KTaSiS5 in P-1; r²SCAN; bulk modulus divided by modulus of rigidity: 1.68; longitudinal speed of sound: 3.33 km/s; shear wave velocity: 1.92 km/s; v_m: 2.13 km/s; Θ_D: 218 K; minimum phonon thermal conductivity: 0.47 W/mK
MnFe2NiN in P4/mmm; r²SCAN; resistivity × MFP, worst axis: 16.6 ×10⁻¹⁶ Ω m²; transport spin polarization: 31 %
SrCaHgP2 in Cmc21, (010) face, 8.3 Å thin film; r²SCAN; E_surf: 0.84 J/m²
ZrN(100) [Fm-3m]/LiI(100) [Fm-3m] interface; r2SCAN+rVV10 (remark: this method failed a lab check: work of separation); ideal work of separation: 0.490 J/m²
Ag3TaTe4 in P-43m, temperature: 300; HSE; lattice part of the thermal conductivity parallel to c at room temperature (Boltzmann transport theory, HSE06 hybrid DFT): 2.12 W/mK
Fe3Pd8 in I4/mmm; r²SCAN; volume: 14.3 A^3/atom
C6H4Te4 in P21/c; TASK (remark: doubtful); electron effective mass m*: 0.81 m0
Zn8Al in I4/mmm; r²SCAN; ε_1 at 633 nm: -15; imaginary part of the dielectric function at 633 nm: 35
Ca2RhAl3 in P63/mmc, (10-11) face, top layer a half-occupied layer of Rh, then 2 Al; r²SCAN; direction-averaged surface stress (tensile positive): 0.6 N/m
Zr2Bi in Cmcm; r²SCAN; Zr 4d PDOS per atom integrated over occupied states: 3.2; normalized first moment of the occupied Zr 4d projected density of states about E_F: -1.61 eV; Bi 6s PDOS per atom integrated over occupied states: 1.6; normalized first moment of the occupied Bi 6s projected density of states about E_F: -11.72 eV; Bi 6p PDOS per atom integrated over occupied states: 3.5; normalized first moment of the occupied Bi 6p projected density of states about E_F: -3.54 eV
BiSeCl in Pnma; r2SCAN+rVV10; shortest Bi–Se bond length: 2.75 angstrom; shortest Bi–Cl bond length: 2.89 angstrom
Na2ZnSiS2Se2 in Fmm2, (010) biaxial strain, ε = +1.2%; r²SCAN; frequency of the lowest Γ-point optical mode (negative values denote imaginary frequencies): 68.08 1/cm; orientationally averaged electronic relative permittivity ε_r,∞: 4.289; orientationally averaged refractive index in the long-wavelength limit: 2.071
SrMnP2O7 in P21/c; r2SCAN+U; u_rms(P) along a at 298 K: 0.075 angstrom; root-mean-square displacement of phosphorus atoms along b at 298 K: 0.076 angstrom; P c-axis RMS displacement at 298 K: 0.078 angstrom; u_rms(O) along a at 298 K: 0.102 angstrom; root-mean-square displacement of oxygen atoms along b at 298 K: 0.100 angstrom; O c-axis RMS displacement at 298 K: 0.106 angstrom
Ti2Rh4Zn3 in P-3m1; r²SCAN; shear modulus G: 57.7 GPa; Young's modulus: 157 GPa; lateral contraction ratio ν: 0.36; mass per unit volume: 9.33 g/cm3; incompressibility K: 189 GPa; universal elastic anisotropy index: 2.8
YBiV2O8 in I-4m2; r²SCAN; max. phonon frequency: 949 1/cm; highest Γ-point LO phonon wavenumber: 947 1/cm; arithmetic mean of the phonon frequencies: 366 1/cm; Debye temperature from the first moment of the phonon density of states: 702 K; width of the widest forbidden frequency range between phonon bands: 260 1/cm; ZPE: 68.1 meV atom⁻¹
Ca2ScSbO6 in P21/c; r²SCAN; Frohlich constant for electrons: 2.48; electron polaron stabilization energy: 184 meV; electron polaron mass: 1.3 m0; mean polar LO phonon energy: 72 meV
Sr2HgP2 in I4/mmm; GGA-PBEsol; elastic constant C11: 75.39 GPa; elastic constant C12: 28.38 GPa; elastic constant C13: 6.81 GPa; elastic constant C33: 96.81 GPa; elastic constant C44: -1.23 GPa
L12 Fe3Ga, gallium-site tin (Sn(Ga)), 1/8 substitution; r²SCAN; lattice parameter a: 3.663 angstrom; average distance from the dopant site to its 12 nearest neighbors: 2.646 angstrom; lattice volume change on a per-atom basis: 1.862 %
double perovskite Ba2LuReO6; r²SCAN; theoretical E_g: 0.00 eV
β-Si3N4 in P63/m, defect pair of the silicon vacancy and the oxygen interstitial (V(Si)–O(i)); HSE (remark: v_Si–O_i(0) can rearrange into a lower defect; v_Si–O_i(-1) can rearrange into a lower defect; v_Si–O_i can rearrange into a lower defect); (0/-) charge transition level above the VBM: 1.43 eV; (0/-) charge transition level below the CBM: 4.35 eV
Be2PN3 in Cmc21, temperature: 600 K; r²SCAN; 50% thermal conductivity accumulation frequency at 100 nm grain size: 271 1/cm; 90% thermal conductivity accumulation frequency at 100 nm grain size: 548 1/cm
Au2Ga2GeO6 in C2/m, under 9 GPa; PET-OMat-S (machine-learned potential); frequency of the lowest Γ-point optical mode (negative values denote imaginary frequencies): 95.64 1/cm
BaZnAsF in P4/nmm, barium-site potassium (K(Ba)); DD-RSH-CAM; (0/-) charge transition level above the VBM: 0.04 eV; (0/-) charge transition level below the CBM: 1.42 eV
Y2MgCo in P4/mmm; r²SCAN; position of the reflectivity dip: 610 nm; reflectance at the local minimum of the reflection spectrum: 48 %